DFT results

1. Sr2HfRuO6 (space group I4/m, #87): vdW-DF cell volume 272.1 Å³, number of formula units Z 2
2. Ba2GaAgO4 (space group P4/mmm): r²SCAN cell volume 131.6 Å³, number of atoms in the cell 8, volume per atom 16.45 Å³
3. PdIn11W12O48 (space group Cm, #8): r²SCAN+U cell volume 1742 Å³, number of atoms in the cell 144
4. Cs2SnCl6 (space group P-3m1, #164): GGA-PBEsol cell volume (Z = 1) 275.5 Å³
5. Ag2Ge2RuS5 (space group R-3m, #166): r²SCAN+rVV10 cell volume (hexagonal axes, 30 atoms) 564.0 Å³, volume per atom 18.80 Å³
6. Li2SnGeBr6 (space group R3, #146): GGA-PBEsol cell volume (hexagonal axes) 819.6 Å³, number of formula units Z 3
7. wurtzite ZnS (space group P63mc): MACE-MPA-0+D3(BJ) (machine-learned potential) cell volume (Z = 2) 78.13 Å³
8. GaGe11F24 (space group P1, #1): r²SCAN+D4 cell volume 1147 Å³, number of atoms in the cell 72, volume per atom 15.93 Å³
9. Hf4GaPb (space group I422, #97): GGA-PBEsol cell volume (Z = 2) 249.9 Å³
10. TaPt2Zn2 (space group Cmmm, #65): r²SCAN cell volume (10 atoms) 149.4 Å³
11. Li2SrNb2S7 (space group I4/mmm, #139): GGA-PBEsol cell volume (24 atoms) 469.5 Å³
12. Mg3ZnO4 (space group C2/m, #12): GGA-PBEsol cell volume (16 atoms) 150.9 Å³
13. SnSi4Ge2C (space group Pm, #6): LDA cell volume (8 atoms) 149.6 Å³
14. CaLi2Ga (space group Fm-3m, #225): r²SCAN cell volume (Z = 4) 315.7 Å³
15. PdFeOTe (space group P4/nmm): HSE (remark: doubtful: it relaxed to a cell whose proportions differ from the given one's by over 8%) cell volume 138.8 Å³, number of atoms in the cell 8, volume per atom 17.35 Å³
16. AlPTe3Se (space group P1): PET-OMat-S (machine-learned potential) cell volume (6 atoms) 197.9 Å³
17. Ti3Co4Cu (space group R-3m, #166): AM05 cell volume (hexagonal axes) 286.2 Å³, number of formula units Z 3
18. HgGaCl4 (space group P-1): r²SCAN+D3(BJ)+SOC cell volume (Z = 2) 323.9 Å³
19. NaTlSb2S4 (space group C2/m, #12): PBE+D3 cell volume 397.8 Å³, number of atoms in the cell 16
20. Zr3Co2RhCu3Si6 (space group F222, #22): r²SCAN cell volume (60 atoms) 845.8 Å³
21. ScCdPt2In2 (space group P-4m2, #115): r²SCAN+SOC cell volume (6 atoms) 130.7 Å³, volume per atom 21.78 Å³
22. Ca6Zn5Sn (space group Immm, #71): r²SCAN+D3(BJ) cell volume 585.5 Å³, number of formula units Z 2, volume per atom 24.39 Å³
23. PbCdS2 (space group P4/mmm): GGA-PBEsol cell volume (4 atoms) 90.93 Å³
24. Ba3Lu4O9 (space group R3, #146): CHGNet 0.3.0+D3(BJ) (machine-learned potential) cell volume (hexagonal axes, Z = 3) 769.9 Å³
25. AuZn (space group R-3m, #166): LDA cell volume (hexagonal axes) 91.27 Å³, number of atoms in the cell 6
26. InGaS2 (space group I4/mcm): GGA-PBEsol cell volume (16 atoms) 356.7 Å³
27. CaPtZnGa (space group R3m, #160): GGA-PBE cell volume (hexagonal axes) 254.4 Å³, number of formula units Z 3
28. SrPd2Al3 (space group P6/mmm): LDA cell volume 108.4 Å³, number of formula units Z 1
29. Zr3TiC (space group Pm-3m, #221): HSE cell volume (Z = 1) 94.18 Å³
30. ScSbSTe2 (space group Pm, #6): MACE-MPA-0 (machine-learned potential) cell volume (10 atoms) 305.9 Å³
31. CuPt-ordered InGaP2 (space group R3m, #160): GFN1-xTB (tight binding) cell volume (hexagonal axes) 289.4 Å³, number of formula units Z 3
32. AlSb (space group F-43m): LDA cell volume 227.0 Å³, number of atoms in the cell 8, volume per atom 28.38 Å³